{"compound": "BiScTe₃", "space_group": "No. 160", "system": "p-type carriers", "method": "r2SCAN+SOC", "remark": "The undoped crystal's own electrons and holes change the coefficient by 10 μV/K or more up to 10¹⁹ per cm³ at 300 K, up to 10¹⁹ at 600 K and up to 10²⁰ at 900 K, and the second set's often at heavier doping and lower temperature too. Those values hang on the gap, and on giving electrons and holes the same relaxation time. r2SCAN usually makes a gap too narrow. HSE06 gives these bands a gap of 0.02 eV", "maximum S²σ/τ at 600 K for abs(S) ≥ 100 μV/K [×10¹⁰ W/(m K² s)]": 16}
{"compound": "ordered Ba₀.₅Sr₀.₂₅Ca₀.₂₅", "space_group": "No. 216", "method": "PBEsol", "DOS near E_F (about ±0.2 eV) [states/eV per atom]": 1.558, "G_Hill [GPa]": 6.82, "modulus of elasticity (Hill average) [GPa]": 17.05, "c11 [GPa]": 14.62, "c12 [GPa]": 9.74, "c44 [GPa]": 13.14}
{"compound": "Nb₃SeBr₇", "space_group": "No. 156", "method": "r2SCAN+rVV10", "Nb root mean square displacement (1D RMSD) at 298 K [Å]": 0.090, "Se root mean square displacement (1D RMSD) at 298 K [Å]": 0.096, "Br root mean square displacement (1D RMSD) at 298 K [Å]": 0.108}
{"compound": "Ca₂Pt₃In₅", "space_group": "No. 36", "method": "r²SCAN", "average net Bader charge per Ca atom [e]": 1.40, "average net Bader charge per Pt atom [e]": -1.51, "average net Bader charge per In atom [e]": 0.34}
{"compound": "Ba9In3N2", "space_group": "P-3m1", "method": "r²SCAN", "electron population outside the atomic regions per formula unit": 0.18}
{"compound": "Mn₂FeN₂", "space_group": "No. 139", "method": "r²SCAN", "principal component of the electric field gradient at the nitrogen site [×10²¹ V/m²]": -0.55, "asymmetry parameter η of the N EFG tensor": 0.00, "N quadrupolar coupling magnitude [MHz]": 0.273, "highest pure quadrupole resonance frequency of nitrogen [MHz]": 0.205}
{"compound": "Mo₂Al₃B₂", "space_group": "No. 65", "method": "PBEsol", "cell volume per atom [Å^3/atom]": 12.0}
{"compound": "SrTiO₃ glass", "system": "electrons trapped by the film itself", "method": "HSE06", "remark": "this method failed its lab check; a learned potential made the glass; often metastable", "standard deviation of the (-1/-2) charge transition level above the VBM across sites [eV]": 0.16}